Calculated properties

| Crystal | Symmetry | Method | Result |
|---|---|---|---|
| ordered HgS0.25Te0.75 | P3m1, #156 | DFT (PBEsol) | volume of the unit cell (8 atoms) 257.2 Å³ |
| ScCu2Al3 | P6/mmm, #191 | r2SCAN meta-GGA | volume of the unit cell 93.44 Å³; number of atoms in the cell 6; volume per atom 15.57 Å³ |
| Pd9In2Sn | P-3m1, #164 | HSE06 hybrid DFT | volume of the unit cell (Z = 1) 192.2 Å³ |
| SnGe7Se8 | Cm | r2SCAN+rVV10 | volume of the unit cell 774.0 Å³; number of formula units Z 2 |
| Nb6ReAl | Pm-3 | r2SCAN meta-GGA | volume of the unit cell (Z = 1) 138.2 Å³ |
| AlGa3SbAs3 | Pm, #6 | PET-OMat-S (machine-learned potential) | volume of the unit cell 201.7 Å³; number of atoms in the cell 8 |
| Mg2GeO2Te2 | Cm, #8 | MACE-MPA-0 (machine-learned potential) | volume of the unit cell (28 atoms) 599.0 Å³ |
| RbNbTeO6 | P-4m2, #115 | r2SCAN+rVV10 | volume of the unit cell (Z = 4) 541.4 Å³; volume per atom 15.04 Å³ |
| ε-elemental iron | - | DFT (PBEsol) | volume of the unit cell (2 atoms) 19.58 Å³; volume per atom 9.790 Å³ |
| Na3NbSe4 | P-42_1c, #114 | DFT (PBE) | volume of the unit cell 428.6 Å³; number of atoms in the cell 16 |
| CsLaRu4As4 | P4/mmm | r2SCAN meta-GGA | volume of the unit cell (10 atoms) 219.7 Å³; volume per atom 21.97 Å³ |
| CsAuS | Cmcm, #63 | r2SCAN meta-GGA | volume of the unit cell (Z = 4) 407.6 Å³ |
| ScMo2N3 | R32, #155 | r2SCAN meta-GGA | volume of the unit cell (hexagonal axes) 185.0 Å³; number of formula units Z 3 |
| hexagonal GaTe | P63/mmc | PBE+D4 | volume of the unit cell (Z = 4) 236.5 Å³ |
| α-gallium sesquioxide | R-3c, #167 | DFT (PBE) | volume of the unit cell (hexagonal axes, 30 atoms) 305.6 Å³ |
| MgZn2CdS2Se2 | Pm, #6 | DFT (PBEsol) | volume of the unit cell 183.5 Å³; number of formula units Z 1 |
| sodium bismuth disulfide | Cccm, #66 | MACE-MPA-0 (machine-learned potential) | volume of the unit cell 773.4 Å³; number of atoms in the cell 32 |
| anatase titanium(IV) oxide | I4_1/amd, #141 | MACE-MPA-0 (machine-learned potential) | volume of the unit cell 141.7 Å³; number of atoms in the cell 12 |
| ScInBiO2 | I4mm, #107 | MACE-MPA-0 (machine-learned potential) | volume of the unit cell 186.8 Å³; number of atoms in the cell 10 |
| TiNb2Si3Ge3 | C2, #5 | r2SCAN+SOC | volume of the unit cell (Z = 2) 273.4 Å³ |
| NaMgBO3 | C2/c | r2SCAN+rVV10 | volume of the unit cell 234.7 Å³; number of atoms in the cell 24 |
| MgCu4In | F-43m, #216 | WC | volume of the unit cell (Z = 4) 338.0 Å³ |
| ordered CuS0.5Se0.5 | P-6m2, #187 | DFT (PBE) | volume of the unit cell 229.0 Å³; number of atoms in the cell 12 |
| Mg3CdS4 | P-43m, #215 | r2SCAN+rVV10 | volume of the unit cell 184.8 Å³; number of formula units Z 1; volume per atom 23.10 Å³ |
| Pb5SnZnTe7 | R3m, #160 | GFN1-xTB (tight binding) | volume of the unit cell (hexagonal axes, 42 atoms) 1202 Å³; volume per atom 28.61 Å³ |
| Sr2AgN | Cmcm, #63 | r2SCAN meta-GGA | volume of the unit cell (Z = 4) 387.2 Å³ |
| MgHfSb | P4/nmm, #129 | r2SCAN+SOC | volume of the unit cell (Z = 2) 136.1 Å³ |
| Cs2SrF4 | I4/mmm | r2SCAN+rVV10 | volume of the unit cell (Z = 2) 327.3 Å³ |
| Cs3CdI4Cl | I4/mcm | r2SCAN+rVV10 | volume of the unit cell (Z = 4) 1586 Å³ |
| In2GaAlAs4 | Amm2, #38 | DFT-LDA | volume of the unit cell 396.8 Å³; number of formula units Z 2 |
| MgO | P42/mnm | PET-OMat-S (machine-learned potential) | volume of the unit cell 102.2 Å³; number of formula units Z 4 |
| LiTiNO | Pmmn, #59 | HSE06 hybrid DFT | volume of the unit cell 72.09 Å³; number of atoms in the cell 8; volume per atom 9.011 Å³ |